As1 Ca1 O3 (P1, #1)
functional: r2SCAN + spin-orbit coupling
valence-band spin splitting: 0.00 meV
conduction-band spin splitting: 0.00 meV
conduction band spin splitting parameter αc: 0.06 eV Å

Ag1 Bi1 F6 Tl2 (C2/m, #12)
functional: r2SCAN
formation enthalpy: -2.00 eV/atom

Bi1 Mg4 N1 Sb1 (Cmcm, #63)
functional: r2SCAN
Bi-6s N(EF) per eV per Bi atom: 0.007
Bi-6p N(EF) per eV per Bi atom: 1.22
Sb-5s N(EF) per eV per Sb atom: 0.009
Sb-5p N(EF) per eV per Sb atom: 1.06
N-2p N(EF) per eV per N atom: 0.25

Ca1 Sn4 Sr2 Zn3 (P-4m2, #115)
functional: r2SCAN
average QTAIM charge of Sr: 1.41 e
average QTAIM charge of Ca: 1.30 e
average QTAIM charge of Zn: -0.17 e
average QTAIM charge of Sn: -0.90 e

Cl6 K1 Li1 Se1 (P312, #149)
functional: r2SCAN+rVV10
Vzz at the K nucleus: -1.05 ×10²¹ V/m²
asymmetry parameter η of the K EFG tensor: 0.00
magnitude of e²qQ/h at the K site: 1.53 MHz
max. NQR freq. (K): 0.765 MHz
Vzz at the Li nucleus: 0.013 ×10²¹ V/m²
asymmetry parameter η of the Li EFG tensor: 0.00

Br6 Cd1 K1 La1 (P-31c, #163)
functional: r2SCAN+rVV10
formation enthalpy: -1.76 eV/atom

Ca5 Mg1 Zn4 (P4/mmm, #123)
functional: r2SCAN
unscreened free-carrier plasma energy ħω_p: 5.65 eV
lowest-energy plasmon: 11.33 eV
LSPR quality factor −ε′/ε″ (λ = 633 nm): 0.61
solar absorptivity of the opaque material: 30 %
luminous transmittance T_lum for a 10 nm thin film: 40 %
hyperbolic bandwidth: 0.00 eV

C15H10O2 (P-1, #2)
functional: r2SCAN+rVV10 shifted to the HSE06 gap
RI at 589 nm (40° from the c axis): 1.60
RI at 589 nm (vibration direction 31° from a): 2.03
RI at 589 nm (54° from the c axis): 2.35

Ba2 N2 O12 Si6 Sr1 (P-3, #147)
functional: r2SCAN
high-frequency dielectric constant: 2.93
ionic dielectric constant: 6.82
refractive index n: 1.71
optical anisotropy Δn: 0.001
below-bandgap Fresnel reflectance: 0.069
electronic polarizability: 29.1 Å³ per formula unit

C6H2Br2N2O (P212121)
functional: r2SCAN+rVV10
hull distance: 489 meV per atom
E_coh: 4.92 eV/atom
volumetric mass density: 2.59 g/cc

NbNiPt5 (P4/mmm)
functional: r2SCAN
volume scaling exponent of the magnetic moment: 1.70
bulk modulus −V(∂P/∂V): 230 GPa

As1 Bi1 Pd4 (C2/c, #15)
functional: r2SCAN
Vzz at the Bi nucleus: 22.7 ×10²¹ V/m²
asymmetry parameter η of the Bi EFG tensor: 0.95
magnitude of e²qQ/h at the Bi site: 231 MHz
max. NQR freq. (Bi): 35.6 MHz
Vzz at the As nucleus: -9.90 ×10²¹ V/m²
asymmetry parameter η of the As EFG tensor: 0.24

G-phase V6Ni16Si7
functional: r2SCAN
net magnetization: 0.12 μB/atom

Mg2 S1 Se1 (Pmc2_1, #26)
functional: PBEsol
lattice thermal conductivity (κxx + κyy + κzz)/3 at 300 K: 10.60 W/(m K)
direction-averaged lattice contribution to the thermal conductivity at 300 K with every element isotopically pure: 11.10 W/(m K)

Ag1 Cs3 I2 (Cmcm, #63), (131) surface
functional: r2SCAN
specific surface energy: 0.12 J/m²

Al2 In1 Mn1 (I4/mmm, #139)
functional: PBEsol
net magnetization: 0.48 μB/atom